Calculated properties

Task: estimate the r2SCAN result for ScZrN2 (I41/amd, #141).
Answer: volume of the unit cell 187.0 Å³ and number of formula units Z 4

Q: What does rev-vdW-DF2 give for InGaAl4Se6 (Cm, #8)?
A: The unit cell volume is 624.3 Å³ and the number of formula units Z is 2.

Task: estimate the r²SCAN+rVV10 result for HoOBr (Pmmn).
Answer: cell volume 139.1 Å³ and number of formula units Z 2

Task: estimate the r²SCAN+D3(BJ) result for Cs2CaI4 (I4/mmm, #139).
Answer: volume of the conventional unit cell 706.1 Å³, number of atoms in the cell 14 and volume per atom 50.44 Å³

Task: estimate the PBEsol result for TaCu (C2/m, #12).
Answer: cell volume (20 atoms) 299.4 Å³

Q: What does PET-OMAD-S (machine-learned potential) give for WMo (Fd-3m)?
A: The unit cell volume (16 atoms) is 248.5 Å³.

Task: estimate the SevenNet-0 (machine-learned potential) result for V6WSi (Pm-3, #200).
Answer: cell volume V 110.1 Å³ and number of formula units Z 1

Task: estimate the r2SCAN result for Co3Ni12Al (P4/mmm, #123).
Answer: cell volume V (Z = 1) 171.4 Å³

Task: estimate the r2SCAN result for Ba3InAl2O8 (C2/m, #12).
Answer: unit-cell volume 427.3 Å³ and number of atoms in the cell 28

Task: estimate the TPSS result for BiSb (F-43m, #216).
Answer: volume of the unit cell 361.5 Å³, number of atoms in the cell 8 and volume per atom 45.19 Å³

Q: What does r²SCAN+rVV10 give for Hf3MoAs6 (P21/m, #11)?
A: The cell volume V (80 atoms) is 1454 Å³ and the volume per atom is 18.18 Å³.

Q: What does CHGNet 0.3.0 (machine-learned potential) give for CsRb2RhO4 (I-4m2)?
A: The cell volume is 366.1 Å³ and the number of atoms in the cell is 16.

Q: What does PBE give for NaCl?
A: The unit cell volume is 186.1 Å³ and the number of atoms in the cell is 8.

Task: estimate the r2SCAN result for Cs2RhO2 (Immm, #71).
Answer: volume of the conventional unit cell (Z = 2) 205.2 Å³

Task: estimate the PBEsol result for YTa2Ge2 (I4/mmm) (remark: doubtful: it relaxed to a cell whose proportions differ from the given one's by over 8%).
Answer: conventional cell volume (10 atoms) 190.2 Å³ and volume per atom 19.02 Å³

Task: estimate the r2SCAN result for double perovskite Ca2ScNbO6.
Answer: unit cell volume (Z = 2) 243.4 Å³

Q: What does r2SCAN give for Ba2AgRhO6 (I4/m, #87)?
A: The volume of the conventional unit cell is 284.4 Å³, the number of atoms in the cell is 20 and the volume per atom is 14.22 Å³.

Q: What does r2SCAN give for Sr6C (C2/m, #12)?
A: The unit cell volume is 1956 Å³ and the number of atoms in the cell is 42.

Task: estimate the MACE-MPA-0 (machine-learned potential) result for CdZnSeS (Pmm2).
Answer: volume of the conventional unit cell 99.37 Å³ and number of atoms in the cell 4

Q: What does PBEsol give for Ba3SrCa4Sn4 (Pm, #6)?
A: The conventional cell volume is 432.1 Å³ and the number of formula units Z is 1.

Task: estimate the rVV10 result for 3R-TaSe2.
Answer: unit-cell volume (hexagonal axes) 205.8 Å³ and number of atoms in the cell 9

Q: What does MACE-MPA-0 (machine-learned potential) give for In2GaSb3 (C222)?
A: The cell volume V is 813.1 Å³ and the number of atoms in the cell is 24.

Q: What does PBEsol+D3(BJ) give for CaNa2S2 (P-3m1)?
A: The unit cell volume is 106.5 Å³ and the number of atoms in the cell is 5.

Task: estimate the r2SCAN result for Nb5Cr (Cmmm, #65).
Answer: conventional cell volume (Z = 2) 203.5 Å³

Q: What does PBE give for Si4Ge3C (P-43m, #215)?
A: The unit cell volume (Z = 1) is 147.5 Å³ and the volume per atom is 18.44 Å³.

Q: What does r2SCAN give for Ti2N2S (P63/mmc, #194)?
A: The cell volume is 120.4 Å³ and the number of formula units Z is 2.

Task: estimate the r2SCAN result for CaMg8Al4 (I4/mmm, #139).
Answer: volume of the conventional unit cell (26 atoms) 559.0 Å³

Task: estimate the r²SCAN+D3(BJ) result for NbMo (Cmmm, #65).
Answer: unit-cell volume (Z = 2) 65.62 Å³

Task: estimate the PBEsol result for InSnBi (Cm, #8).
Answer: cell volume 165.2 Å³ and number of atoms in the cell 6

Task: estimate the HSE06 result for ordered In0.25Al0.75P0.75As0.25 (P3m1, #156).
Answer: unit cell volume (8 atoms) 178.7 Å³

Q: What does PBEsol give for Cu6Ge2S (P-62m)?
A: The cell volume is 117.1 Å³ and the number of atoms in the cell is 9.

Task: estimate the r2SCAN result for MnO3 (Pm-3m, #221).
Answer: unit cell volume 45.44 Å³ and number of atoms in the cell 4